Calculated properties

crystal  space group  functional  resistivity times mean free path along worst axis [×10⁻¹⁶ Ω m²]
Zn5CuPt4  #123  r2SCAN meta-GGA  12.8